We ran DFT-r2SCAN on Pt4Ag (space group I4/mmm, tetragonal) and found that its interband ε2 (0.5 eV) is 136, its interband ε2 (0.75 eV) is 79, its interband ε2 (1 eV) is 57, its interband ε2 (1.25 eV) is 40, its interband ε2 (1.5 eV) is 33 and its interband ε2 (2 eV) is 21.
When BaSrZr2O6 (space group Amm2) (-2% biaxial strain in the (100) plane) is calculated with rigid-ion Morse (force field) (remark: doubtful), the energy relative to the unstrained cell is 17.18 meV/atom and the mean in-plane stress, positive in tension is -9.971 GPa.
When a ScAlN2(100) [wurtzite (11-20)]/InSb(110) junction is calculated with r2SCAN+rVV10, the work of separation is 0.81 J/m², the shortest distance across is 2.11 Å and the interface dipole is -2.28 eV.
When a-Zr0.69Si0.31O2 is calculated with DFT-r2SCAN (remark: a learned potential made the glass), the static dielectric constant is 15.756.
We ran r2SCAN+rVV10 on Ba2ThTiS6 (space group C2/m) and found that its mean Bader basin volume (Ba) is 27.4 Å³, its mean Bader basin volume (Th) is 20.0 Å³, its mean Bader basin volume (Ti) is 8.8 Å³ and its mean Bader basin volume (S) is 29.2 Å³.
When an YPd3(100)/CaS(100) junction is calculated with r2SCAN+rVV10, the shortest distance across is 2.77 Å and the interface dipole is 0.93 eV.
When Ca2AgTeO6 (space group P1) is calculated with DFT-HSE06, the calculated least direct gap is 2.05 eV and the calculated band gap with spin-orbit coupling is 1.94 eV.
When SrAgCrTe3 (space group P21/m, monoclinic) is calculated with r2SCAN+rVV10, the electrons per atom (filled shells, Te 5p) is 4.8 and the band centre from the valence band top (filled shells, Te 5p) is -2.95 eV.
When Fm-3m MgO(100) on F-43m InAs(110) is calculated with r2SCAN+rVV10, the work of separation is 0.316 J/m², the shortest distance across is 2.97 Å and the interface dipole is -0.256 eV.
We ran DFT-r2SCAN on Ca3Cu4Al4 (space group I-43m, cubic) and found that its mean Bader basin volume (Ca) is 15.4 Å³, its mean Bader basin volume (Cu) is 30.2 Å³ and its mean Bader basin volume (Al) is 13.1 Å³.
When a selenium-site vacancy (V(Se)) in AgHg2AlSe4 (space group I-42m, tetragonal) (in the growth that favours it most) is calculated with r2SCAN+rVV10 with HSE06 band edges (remark: further charges may be stable), the formation energy with Fermi level at valence band top (charge +2) is 0.43 eV and the formation energy with Fermi level at valence band top (charge 0) is 1.27 eV.
We ran DFT-r2SCAN on CaAu2Zn3 (space group P6/mmm, hexagonal) and found that its interband ε2 (3 eV) is 6.4 and its interband ε2 (5 eV) is 6.0.
When Mn2Si2O7 (space group C2/m, monoclinic) is calculated with r2SCAN+U, the Neel temperature is 32 K, the mean field temperature is 49 K, the Curie Weiss temperature is -25 K, the magnon bandwidth is 7.1 meV, the fastest magnon speed is 3.2 km/s and the slowest magnon speed is 0.99 km/s.
When CaAgGa2 (space group Cmcm) is calculated with DFT-r2SCAN, the elastic constant (C11) is 127 GPa, the elastic constant (C12) is 32.8 GPa, the elastic constant (C13) is 40.4 GPa, the elastic constant (C22) is 121 GPa, the elastic constant (C23) is 38.1 GPa and the elastic constant (C33) is 110 GPa.
When Ce4Pu3O12 (space group P-1, triclinic) is calculated with DFT-HSE06, the sizes of the largest moments within atomic spheres (Pu) is 3.65 μB and the sizes of the largest moments within atomic spheres (Ce) is 0.90 μB.
We ran DFT-r2SCAN on MgAg3Zn8 (space group P3m1, trigonal) and found that its electrons per atom (filled shells, Ag 4d) is 9.9, its band centre from the Fermi level (filled shells, Ag 4d) is -5.21 eV, its electrons per atom (filled shells, Zn 3d) is 10 and its band centre from the Fermi level (filled shells, Zn 3d) is -8.09 eV.
When the In4P3As (11-20) surface (space group P3m1, trigonal) (10.5 Å film) is calculated with HISS, the surface ionization energy is 5.85 eV.
We ran r2SCAN + SOC on CoPt2 (space group P-3m1, trigonal) and found that its orbital moments (spins along c, Co) is 0.098 μB.
When electrons in hexagonal antiperovskite Ba3SbN (space group P63/mmc) is calculated with r2SCAN + SOC (remark: The undoped crystal's own electrons and holes change the coefficient by 10 μV/K or more up to 10¹⁸ per cm³ at 900 K, and the second set's often at heavier doping and lower temperature too. Those values hang on the gap, and on giving electrons and holes the same relaxation time. r2SCAN usually makes a gap too narrow. HSE06 gives these bands a gap of 1.30 eV), the highest power factor over relaxation time (300 K) is 6.1 ×10¹⁰ W/(m K² s), the highest power factor over relaxation time (600 K) is 23 ×10¹⁰ W/(m K² s) and the highest power factor over relaxation time (900 K) is 44 ×10¹⁰ W/(m K² s).
When Sr2TiTaO6 (space group Fm-3m, cubic) is calculated with DFT-r2SCAN, the least plasma energy over polarisations is 3.54 eV, the ratio of the second-greatest to the greatest of the three principal plasma energies is 1, the share of sunlight that a flat surface absorbs is 57 %, the transmittance of daylight through a film 200 nm thick is 63 %, the plasmonic quality −ε1/ε2 at 555 nm is 0.00 and the reflectance at 555 nm is 4 %.
When V2CuAl5 (space group P4/mmm, tetragonal) is calculated with DFT-r2SCAN (remark: the magnetic order is undecided), the net magnetic moment is 0.24 μB per atom.
We ran r2SCAN+rVV10 on a Sn(100)/Nb3Si2(111) junction and found that its work of separation is 2.64 J/m², its shortest distance across is 2.70 Å and its contact potential is 0.0444 eV.
When Gd2BiO2(101) on AlN(11-20) is calculated with r2SCAN+rVV10 with HSE06 band edges (remark: this method failed a lab check: a barrier's change between two metals on one substrate; 4f levels left out), the electron barrier is 2.56 eV and the hole barrier is 3.08 eV.
When In14GaSn (space group P4/mmm, tetragonal) is calculated with DFT-r2SCAN (remark: elastically unstable), the elastic constant (C11) is 51.4 GPa, the elastic constant (C12) is 39.1 GPa, the elastic constant (C13) is 38.1 GPa, the elastic constant (C33) is 56.4 GPa, the elastic constant (C44) is 9.8 GPa and the elastic constant (C66) is -2.2 GPa.